r²SCAN predicts that HfRh (Pm-3m) has a stiffness coefficient c11 of 193 GPa, a stiffness coefficient c12 of 188 GPa and a stiffness coefficient c44 of 56.1 GPa.
LDA predicts that a neutral H interstitial in Cs5F4Cl (C2/m) (30-atom cell) (remark: doubtful: the cell's symmetry or starting geometry may have kept it from a lower structure) has a theoretical width of the largest electronic gap close to EF of 4.598 eV and a theoretical electronic gap between occupied and empty levels of 0.000 eV.
r2SCAN+rVV10 gives the P4/mmm NbRu(101)/F-43m NbRuSb(110) interface (remark: this method failed a lab check: work of separation) a work per unit area to separate the interface into two free surfaces of 4.25 J m-2.
r²SCAN gives trigonal actinium scandium tungsten oxide AcScWO6 (P-31c) a hull distance of 34 meV per atom, a crystal binding energy relative to isolated atoms of 6.87 eV atom⁻¹, a mass per unit volume of 7.01 g cm⁻³ and a ΔEf with SOC of -3.244 eV atom⁻¹.
HSE06+D3(BJ) predicts that Au2P2TeSe3 (P1) has a frequency of the lowest Γ-point optical mode (negative values denote imaginary frequencies) of 51.22 cm^-1.
r2SCAN+rVV10 gives orthorhombic rubidium dysprosium zinc telluride RbDyZnTe3 (Cmcm) an electron band mass of 0.51 m_e.
r2SCAN with HSE06 band edges gives a C-on-As substitution in tetragonal CuGa3As2Se2 (P-4m2) (under the most favorable growth conditions for the defect) a defect formation energy at the valence band maximum (q = 0) of 2.16 eV and a defect formation energy at the valence band maximum (q = -1) of 2.21 eV.
r2SCAN+D3(BJ) gives monoclinic Hf2SnSSe5 (Cm) (+1% [010] uniaxial strain) a lattice parameter a of 6.522 Å, a cell parameter along the b axis of 11.37 Å, a lattice parameter c of 6.218 Å, a mass per unit volume of 6.502 g cm⁻³, a nearest-neighbor distance averaged over all atoms of 2.625 Å and a smallest first-neighbour distance of hafnium of 2.524 Å.